{"formula": "A15 IrNb3", "xc": "r²SCAN", "unscreened Drude plasma frequency ħω_p [eV]": 4.14, "energy of the lowest plasmon mode [eV]": 13.92, "plasmonic FOM (−Re ε/Im ε) at 633 nm": 0.14, "fraction of incident sunlight absorbed by an opaque specimen [%]": 34, "visible light transmittance of a 10 nm film [%]": 11, "average imaginary part of the interband relative permittivity (800–2500 nm)": 61}
{"formula": "Fm-3m TiN(100) on Pnma YCuS2(100)", "xc": "r2SCAN+rVV10", "shortest distance across the interface [angstrom]": 2.47, "interface dipole [eV]": -1.38}
{"formula": "Al5Sr5Sb", "sg": "P-6m2, hexagonal", "xc": "r²SCAN", "ρλ figure of merit along the worst transport axis [×10⁻¹⁶ Ω m²]": 430}
{"formula": "zinc sulphide", "sg": "Pa-3, cubic", "xc": "r²SCAN", "shear modulus [GPa]": 42, "modulus of elasticity [GPa]": 107, "measured": "ZnS (F-43m): Young's modulus 74 GPa (polycrystal, standard CVD); ZnS (cubic, F-43m): shear modulus 33 GPa (293 K, polycrystal average from single-crystal data)"}
{"formula": "Sc2LaSi4", "sg": "Immm, orthorhombic", "xc": "r²SCAN", "shear modulus [GPa]": 61, "modulus of elasticity [GPa]": 152}
{"formula": "a-Si–B–Ca–O–N (22.9 at.% Si, 9.5 at.% B, 5.7 at.% Ca, 53.8 at.% O and 8 at.% N)", "xc": "r2SCAN+rVV10", "remark": "a learned potential made the glass", "average distance between bonded atoms [angstrom]": 1.767, "formation energy per atom [eV/atom]": -2.652}
{"formula": "Zr5Mg4", "sg": "I4/mmm, tetragonal", "xc": "r²SCAN", "Bader partial charge averaged over Mg sites [e]": 1.19, "Bader partial charge averaged over Zr sites [e]": -0.96}
{"formula": "GaY3C", "sg": "Pm-3m, cubic", "xc": "HSE06+SOC", "intrinsic electrical conductivity divided by the relaxation time at room temperature [×10¹⁸ per Ω m s]": 12, "intrinsic electrical conductivity divided by the relaxation time at 600 K [×10¹⁸ per Ω m s]": 14, "intrinsic electrical conductivity divided by the relaxation time at 900 K [×10¹⁸ per Ω m s]": 19}